Computed values

compound & space group & theory & result \\
\hline
Ag2Zn4Ga5 & C2/m, No. 12 & r2SCAN & nearest-neighbour spacing d(Zn–Zn) 2.52 angstrom; nearest-neighbour spacing d(Ga–Ga) 2.63 angstrom; distance between the nearest zinc and gallium atoms 2.65 angstrom; distance between the nearest silver and zinc atoms 2.66 angstrom \\
Ag2CO3 & C2/c, No. 15 & r2SCAN & distance between the nearest carbon and oxygen atoms 1.28 angstrom; distance between the nearest silver and oxygen atoms 2.27 angstrom \\
Mg2Pd3 & P4/mmm, No. 123 & r2SCAN & distance between the nearest magnesium and palladium atoms 2.65 angstrom; nearest-neighbour spacing d(Pd–Pd) 2.75 angstrom \\
Mg6RhAg & I4/mmm, No. 139 & r2SCAN & distance between the nearest magnesium and silver atoms 2.75 angstrom; distance between the nearest magnesium and rhodium atoms 2.75 angstrom; nearest-neighbour spacing d(Mg–Mg) 3.03 angstrom \\
Ba6RhO2 & P-1, No. 2 & r2SCAN+rVV10 & distance between the nearest barium and oxygen atoms 2.47 angstrom; distance between the nearest barium and rhodium atoms 2.89 angstrom \\
GeCPH6Cl3 & P1, No. 1 & r2SCAN+rVV10 & distance between the nearest carbon and hydrogen atoms 1.09 angstrom; distance between the nearest phosphorus and hydrogen atoms 1.40 angstrom; distance between the nearest germanium and chlorine atoms 2.33 angstrom \\
LaAgSi & Immm, No. 71 & r2SCAN & nearest-neighbour spacing d(Si–Si) 2.39 angstrom; distance between the nearest silver and silicon atoms 2.56 angstrom; distance between the nearest lanthanum and silver atoms 3.27 angstrom \\
MnNiRh2 & P4/mmm, No. 123 & r2SCAN & distance between the nearest manganese and rhodium atoms 2.61 angstrom; distance between the nearest nickel and rhodium atoms 2.61 angstrom \\
C3H11N6O3PS2 & P-1, No. 2 & r2SCAN+rVV10 & distance between the nearest hydrogen and nitrogen atoms 1.01 angstrom; distance between the nearest carbon and oxygen atoms 1.23 angstrom; distance between the nearest phosphorus and nitrogen atoms 1.70 angstrom; distance between the nearest phosphorus and sulfur atoms 1.95 angstrom \\
Hf2ZrRh3 & P4/mmm, No. 123 & r2SCAN & distance between the nearest hafnium and rhodium atoms 2.72 angstrom; distance between the nearest zirconium and rhodium atoms 2.97 angstrom \\
CsAuI2Br & I4/mmm & r2SCAN+rVV10 & distance between the nearest gold and bromine atoms 2.46 angstrom; distance between the nearest gold and iodine atoms 2.68 angstrom; distance between the nearest cesium and iodine atoms 4.07 angstrom \\
AgTaS2 & P63/mmc & r2SCAN & distance between the nearest silver and sulfur atoms 2.40 angstrom; distance between the nearest tantalum and sulfur atoms 2.47 angstrom \\
ScZr3Sb2 & I4mm, No. 107 & r2SCAN & distance between the nearest scandium and antimony atoms 2.93 angstrom; nearest-neighbour spacing d(Zr–Zr) 2.93 angstrom; distance between the nearest zirconium and antimony atoms 2.95 angstrom \\
AgHgInBr4 & C2/m & r2SCAN+rVV10 & distance between the nearest indium and bromine atoms 2.50 angstrom; distance between the nearest silver and mercury atoms 2.73 angstrom \\
Tl3LaSb2Se6 & C2/m, No. 12 & r2SCAN+rVV10 & distance between the nearest antimony and selenium atoms 2.87 angstrom; distance between the nearest lanthanum and selenium atoms 2.99 angstrom; distance between the nearest thallium and selenium atoms 3.22 angstrom \\
FeCo2 & C2/m, No. 12 & r2SCAN & distance between the nearest iron and cobalt atoms 2.43 angstrom \\
Y6MnSn2 & P-62m & r2SCAN & distance between the nearest yttrium and manganese atoms 2.98 angstrom; distance between the nearest yttrium and tin atoms 3.18 angstrom \\
Na2Ag2Br5 & Ima2, No. 46 & r2SCAN+rVV10 & distance between the nearest silver and bromine atoms 2.63 angstrom; distance between the nearest sodium and bromine atoms 2.82 angstrom \\
Zr2Ni3Pt3 & Pmmm & r2SCAN & distance between the nearest zirconium and nickel atoms 2.70 angstrom; distance between the nearest nickel and platinum atoms 2.71 angstrom; nearest-neighbour spacing d(Pt–Pt) 2.75 angstrom \\
MnInBr2F & P4/mmm, No. 123 & r2SCAN+U+rVV10 & distance between the nearest manganese and fluorine atoms 2.00 angstrom; distance between the nearest manganese and bromine atoms 2.73 angstrom; distance between the nearest indium and bromine atoms 3.39 angstrom \\
Y6As2Te3Se & C2/m & r2SCAN+rVV10 & distance between the nearest yttrium and arsenic atoms 2.82 angstrom; distance between the nearest yttrium and selenium atoms 2.87 angstrom; distance between the nearest yttrium and tellurium atoms 3.11 angstrom \\
Y6Ag5Al & Cmmm, No. 65 & r2SCAN & distance between the nearest yttrium and silver atoms 3.07 angstrom; distance between the nearest yttrium and aluminum atoms 3.15 angstrom \\
Mg6AgAu & P-6m2 & r2SCAN & nearest-neighbour spacing d(Mg–Mg) 2.94 angstrom; distance between the nearest magnesium and silver atoms 2.95 angstrom; distance between the nearest magnesium and gold atoms 2.95 angstrom \\
ScCoNi2Ga4 & R-3m, No. 166 & r2SCAN & distance between the nearest nickel and gallium atoms 2.43 angstrom; distance between the nearest cobalt and gallium atoms 2.47 angstrom; distance between the nearest scandium and gallium atoms 2.81 angstrom \\